r2SCAN meta-GGA gives a neutral Ba vacancy in BaGeO3 (P212121) (Ba-rich) a unrelaxed formation energy of 11.83 eV and a change of net moment of 2 μB.
r2SCAN meta-GGA predicts that a neutral Mn vacancy in Zr3Mn2Ga6 (Pmmn) (Mn-rich) has a unrelaxed formation energy of 1.75 eV and a change of net moment of 2.7 μB.
r2SCAN meta-GGA gives a neutral Ba vacancy in BaRh2Si2 (P21/c) (Ba-rich) a unrelaxed formation energy of 3.75 eV and a change of net moment of 0.0 μB.
r²SCAN+rVV10 predicts that a neutral S vacancy in Si2SeS3 (Cm) (site 2a at 0.12 0 0.91, S-rich) has a unrelaxed formation energy of 3.34 eV and a change of net moment of 0.0 μB.
r2SCAN meta-GGA gives a neutral La vacancy in LaCo3Ga2 (P6/mmm) (site 1a at 0 0 0, La-rich) a unrelaxed formation energy of 2.69 eV and a change of net moment of 2.7 μB.
r2SCAN meta-GGA gives the neutral point defect V<sub>Hf</sub> in orthorhombic FeHfSi (#62) (Hf-rich) a unrelaxed formation energy of 4.29 eV and a change of net moment of 2.1 μB.
r2SCAN meta-GGA gives the neutral point defect V<sub>As</sub> in monoclinic Ag<sub>3</sub>SrAs<sub>2</sub> (#12) (site 4i at 0.48 0 0.83, As-rich) a unrelaxed formation energy of 1.37 eV and a change of net moment of 0.0 μB.
r2SCAN meta-GGA gives a neutral Al vacancy in CaAl2O4 (P63) (site 6c at 0.02 0.34 0.7, Al-rich) a unrelaxed formation energy of 13.66 eV and a change of net moment of 1 μB.
r2SCAN meta-GGA gives the neutral point defect Vac<sub>Ti</sub> in monoclinic V<sub>2</sub>Ti<sub>2</sub>C<sub>3</sub> (#12) (Ti-rich) a unrelaxed formation energy of 6.71 eV.
r²SCAN+rVV10 gives the neutral point defect V<sub>Bi</sub> in monoclinic Bi<sub>3</sub>Co (#14) (site 4e at 0.17 0.1 0.13, Bi-rich) a unrelaxed formation energy of 1.00 eV and a change of net moment of 0.3 μB.
r²SCAN+rVV10 gives the neutral point defect V<sub>Cd</sub> in tetragonal AlCd<sub>2</sub>AgSe<sub>4</sub> (#121) (Cd-rich) a unrelaxed formation energy of 3.65 eV and a change of net moment of 1.9 μB.
r2SCAN meta-GGA gives the neutral point defect V<sub>Ge</sub> in L12 Fe<sub>3</sub>Ge (Ge-rich) a unrelaxed formation energy of 2.54 eV and a change of net moment of -0.3 μB.
r2SCAN meta-GGA gives the neutral point defect Vac<sub>V</sub> in triclinic aluminium orthovanadate (#2) (site 2i at 0.0 0.5 0.76, V-rich) a unrelaxed formation energy of 16.75 eV and a change of net moment of 1 μB.
r2SCAN meta-GGA gives a neutral Ga vacancy in beta-Ga2Se3 (Cc) (site 4a at 0 0.09 0, Ga-rich) a unrelaxed formation energy of 4.47 eV and a change of net moment of 0.9 μB.
r2SCAN meta-GGA gives the neutral point defect V<sub>O</sub> in rhombohedral ordered Sr<sub>0.5</sub>Ca<sub>0.5</sub>O (#166) (O-rich) a unrelaxed formation energy of 7.21 eV and a change of net moment of 0.0 μB.
r2SCAN meta-GGA predicts that the neutral point defect V<sub>C</sub> in rhombohedral B<sub>13</sub>C<sub>2</sub> (#166) (C-rich) has a unrelaxed formation energy of 3.40 eV.